- BaNbSbO6 in P-31c: r²SCAN energy separation between the two highest valence bands 0.13 eV
- Mg2ScS3 in P-3m1, #164: r²SCAN absorptive part of the interband relative permittivity at 0.5 eV 0.00, absorptive part of the interband relative permittivity at 0.75 eV 0.02, absorptive part of the interband relative permittivity at 1 eV 0.12, absorptive part of the interband relative permittivity at 1.25 eV 0.29, absorptive part of the interband relative permittivity at 1.5 eV 0.93, absorptive part of the interband relative permittivity at 2 eV 0.71
- Pt2Ge2TeS in P21, #4, at 20 GPa: PBE0-1/3+SOC calculated energy band gap 2.04 eV
- LaMn3Ga4O12 in Im-3, #204: r²SCAN+U O NQR frequency ν_NQR (highest line) 1.19 MHz
- CePu2O6 in P-3m1, #164: r²SCAN Nv at room temperature 7.3e+19 cm⁻³, energy separation to the next valence band of the same spin 0.40 eV, energy separation between the spin-up and spin-down valence-band maxima 1.74 eV
- Ba(SCN)2 in C2/c: HSE06 calculated minimum direct band gap 5.10 eV, calculated energy gap including spin-orbit interaction 5.10 eV
- WPt3 in Pmmn, #59: r²SCAN elastic constant C11 503 GPa, elastic constant C12 192 GPa, elastic constant C13 216 GPa, elastic constant C22 525 GPa, elastic constant C23 218 GPa, elastic constant C33 481 GPa
- Pd6Au2Zn in C2/m, #12: r²SCAN elastic constant C11 234 GPa, elastic constant C12 154 GPa, elastic constant C13 128 GPa, elastic constant C22 206 GPa, elastic constant C23 156 GPa, elastic constant C33 231 GPa
- GeGaAsSe in P3m1, #156, on the lattice of GeGaAsS: HSE06+D3(BJ) calculated energy band gap 0.96 eV
- Ba2CaRuO6 in Fm-3m, (111) surface, ending in half a plane of Ca over Ba: r²SCAN workfunction 2.66 eV
- K2CoO2 in P21/c, #14: r²SCAN+U NN Co–O separation 1.77 Å, NN K–O separation 2.60 Å
- CdSnTe2 in P4/mmm: PET-OMat-S (machine-learned potential) cell volume per atom 30.8 Å^3/atom
- Am2TiO3 in Immm, #71: r²SCAN+U NN Ti–O separation 1.97 Å, NN Am–O separation 2.45 Å
- CsMnI3 in P63/mmc, #194: r²SCAN+U+rVV10 electric field gradient Vzz at Cs 2.27 ×10²¹ V/m², ηQ(Cs) 0.00, magnitude of e²qQ/h at the Cs site 0.188 MHz, Cs NQR frequency ν_NQR (highest line) 0.040 MHz, electric field gradient Vzz at Mn -0.069 ×10²¹ V/m², ηQ(Mn) 0.08
- C6H5NO2S3 in P21/c, #14: r²SCAN+rVV10 electric field gradient Vzz at N -7.66 ×10²¹ V/m², ηQ(N) 0.17, magnitude of e²qQ/h at the N site 3.79 MHz, N NQR frequency ν_NQR (highest line) 3.00 MHz
- Au3In in Pmmn, #59: r²SCAN unscreened plasma frequency 8.12 eV, root-mean-square Fermi velocity 12.7 ×10⁵ m/s, resistivity–mean free path product (ρλ) 9.82 ×10⁻¹⁶ Ω m², ωp,min 7.61 eV, max. plasma freq. 8.86 eV, ρ × λ (best axis) 8.50 ×10⁻¹⁶ Ω m²